We ran DFT-PBE on titanium dioxide(B) (C2/m, monoclinic) and found that its volume of the unit cell (24 atoms) is 292.3 Å³.

We ran AM05 on TiPdNiSi (F-43m, cubic) and found that its volume of the unit cell (Z = 4) is 209.0 Å³ and its volume per atom is 13.06 Å³.

When Na5CuO2Te (P4/mmm, tetragonal) is calculated with DFT-PBEsol, the volume of the unit cell (9 atoms) is 184.1 Å³.

We ran SevenNet-0 (machine-learned potential) on BaV2MoO8 (C2/m, monoclinic) and found that its volume of the unit cell is 408.1 Å³, its number of formula units Z is 2 and its volume per atom is 17.00 Å³.

We ran HISS on La2Al2SeS3 (Pm) and found that its volume of the unit cell is 177.7 Å³ and its number of atoms in the cell is 8.

When Ca3HfZr2N6 (C2/m) is calculated with DFT-PBEsol, the volume of the unit cell (24 atoms) is 309.9 Å³.

We ran DFT-HSE06 on Cd4SeSPo2 (Ama2, orthorhombic) and found that its volume of the unit cell (32 atoms) is 1037 Å³.

When Ba3In4O9 (R32, rhombohedral) is calculated with SevenNet-l3i5 (machine-learned potential), the volume of the unit cell (hexagonal axes) is 773.4 Å³ and the number of atoms in the cell is 48.

We ran TM on Zn2Sc2Zr (I4/mmm, tetragonal) and found that its volume of the unit cell (10 atoms) is 193.8 Å³ and its volume per atom is 19.38 Å³.

We ran DFT-HSE06 on Ga3AsN2 (Cmc2_1, orthorhombic) and found that its volume of the unit cell is 345.0 Å³, its number of formula units Z is 4 and its volume per atom is 14.37 Å³.

We ran DFT-r2SCAN on Cu2Al3 (C2/m) and found that its volume of the unit cell is 137.8 Å³ and its number of atoms in the cell is 10.

We ran DFT-HSE06 on B1 gallium nitride and found that its volume of the unit cell is 74.56 Å³ and its number of formula units Z is 4.

We ran DFT-PBEsol on Sb3GaN2As2 (Amm2, orthorhombic) and found that its volume of the unit cell is 310.1 Å³, its number of atoms in the cell is 16 and its volume per atom is 19.38 Å³.

We ran HSE12s on CaAuHg3 (I4mm, tetragonal) and found that its volume of the unit cell is 251.3 Å³ and its number of formula units Z is 2.

When HfTiTa2Ge2 (I4mm, tetragonal) is calculated with DFT-HSE06, the volume of the unit cell is 211.8 Å³, the number of formula units Z is 2 and the volume per atom is 17.65 Å³.

When yttrium difluoride (I4/mmm, tetragonal) is calculated with DFT-r2SCAN, the volume of the unit cell (6 atoms) is 83.46 Å³.

When W3Ir (Pm-3n) is calculated with optB88-vdW, the volume of the unit cell is 125.9 Å³ and the number of atoms in the cell is 8.

We ran DFT-r2SCAN on RhBe2 (I4/mmm, tetragonal) and found that its volume of the unit cell (Z = 2) is 59.16 Å³.

When ZnIn2GeO6 (R3) is calculated with DFT-PBEsol, the volume of the unit cell (hexagonal axes, 30 atoms) is 334.9 Å³ and the volume per atom is 11.16 Å³.

We ran DFT (LDA) on VNi5As (P4/mmm, tetragonal) and found that its volume of the unit cell (Z = 1) is 80.22 Å³.

We ran PET-OMat-S (machine-learned potential) on VAg8 (I4/mmm) and found that its volume of the unit cell (Z = 2) is 318.3 Å³.

When ZrPd6Ge3Si3 (P-6m2, hexagonal) is calculated with DFT-PBEsol, the volume of the unit cell (Z = 1) is 201.1 Å³.

We ran PET-OMat-S (machine-learned potential) on α-Sn (Fd-3m) and found that its volume of the unit cell is 294.6 Å³ and its number of atoms in the cell is 8.

We ran rVV10 on SnTe3 (Cmcm, orthorhombic) (remark: doubtful: it relaxed to a cell whose proportions differ from the given one's by over 8%) and found that its volume of the unit cell (Z = 4) is 534.2 Å³.

When NiAl3 (R-3m) is calculated with DFT-PBEsol, the volume of the unit cell (hexagonal axes, 12 atoms) is 170.4 Å³ and the volume per atom is 14.20 Å³.

We ran HISS on Zn6HfO8 (Fm-3m, cubic) and found that its volume of the unit cell (Z = 4) is 636.7 Å³.

When Co2NiSi6 (P-3m1, trigonal) is calculated with DFT-PBE, the volume of the unit cell (Z = 1) is 117.2 Å³.

When PbHg3Se4 (Pmn2_1, orthorhombic) is calculated with SevenNet-0+D3(BJ) (machine-learned potential), the volume of the unit cell is 507.0 Å³ and the number of formula units Z is 2.

We ran DFT-r2SCAN on CuNbO3 (R-3, rhombohedral) and found that its volume of the unit cell (hexagonal axes, 30 atoms) is 341.0 Å³.

We ran DFT (LDA) on NbIrCoNi (Pmmm, orthorhombic) and found that its volume of the unit cell (4 atoms) is 49.82 Å³ and its volume per atom is 12.45 Å³.

When AlPGeS (P3m1, trigonal) is calculated with BEEF-vdW, the volume of the unit cell (Z = 1) is 94.79 Å³ and the volume per atom is 23.70 Å³.

When MgCdS2 (P3m1, trigonal) is calculated with DFT (LDA), the volume of the unit cell is 92.09 Å³ and the number of formula units Z is 1.